At the PET-OMat-S+D3(BJ) (machine-learned potential) level, MgCdCl4 in P2/m shows a cell volume (6 atoms) of 142.4 Å³ and a volume per atom of 23.74 Å³.
According to r²SCAN+rVV10, KRu2Sb2 in I4/mmm has a cell volume (Z = 2) of 240.8 Å³.
At the DFT-PBEsol level, orthorhombic Mo-Co-Ir compound Mo₄Co₃Ir in Pmm2 shows a cell volume of 104.6 Å³ and a number of formula units Z of 1.
According to DFT-r2SCAN, tetragonal Ta-Mn-Ga-Al compound TaMnGa₄Al₂ in P-4m2 has a cell volume of 121.4 Å³ and a number of atoms in the cell of 8.
According to DFT-r2SCAN, tetragonal titanium dodecaberyllide has a cell volume of 222.6 Å³, a number of formula units Z of 2 and a volume per atom of 8.560 Å³.
According to GFN1-xTB (tight binding), trigonal InGa₄BP₆ in P3m1 has a cell volume (12 atoms) of 254.5 Å³.
According to r²SCAN0, trigonal RbBaSbCl₆ in P312 has a cell volume (9 atoms) of 334.5 Å³.
At the DFT-r2SCAN level, zinc-blende cadmium(II) selenide in F-43m shows a cell volume (Z = 4) of 230.8 Å³.
According to r²SCAN+rVV10, tetragonal sodium lanthanum niobium oxide (NaLaNb₄O₁₂) in I4/mmm has a cell volume of 485.6 Å³, a number of atoms in the cell of 36 and a volume per atom of 13.49 Å³.
At the DFT-r2SCAN level, tetragonal rubidium barium tantalum oxide (RbBa₂Ta₃O₁₀) in P4/mmm shows a cell volume of 246.1 Å³, a number of formula units Z of 1 and a volume per atom of 15.38 Å³.
At the r²SCAN+rVV10 level, tetragonal barium calcium mercury silicide (Ba₄CaHg₂Si₂) in I4/mcm shows a cell volume (36 atoms) of 1241 Å³.
According to PET-OMAD-S (machine-learned potential), orthorhombic PbSnSeTe in Pmm2 has a cell volume of 238.9 Å³ and a number of formula units Z of 2.
At the DFT-r2SCAN level, Pb3HfTi2S9 in Cmmm shows a cell volume of 692.8 Å³, a number of atoms in the cell of 30 and a volume per atom of 23.09 Å³.
According to DFT-PBEsol, tetragonal Ti-Mn-Ir-Pd compound TiMnIrPd in P4₂/mmc has a cell volume of 111.0 Å³ and a number of formula units Z of 2.
According to DFT-PBEsol, TaRu4Au in F-43m has a cell volume of 361.5 Å³ and a number of atoms in the cell of 24.
At the OFR2 level, orthorhombic CuSe₃Br in Pmna shows a cell volume (Z = 4) of 499.8 Å³.